4H-SiC [P63mc] / GFN1-xTB (tight binding) / unit cell volume (Z = 4) 90.36 Å³
VMnGa [I4mm] / DFT (LDA) / unit cell volume (6 atoms) 71.73 Å³
ScInAl2N4 [P2/m] / PET-OMAD-S (machine-learned potential) / unit cell volume 80.39 Å³ / number of formula units Z 1 / volume per atom 10.05 Å³
NiSn3Sb4 [No. 121] / HSE06+D3 / cell volume V (16 atoms) 486.6 Å³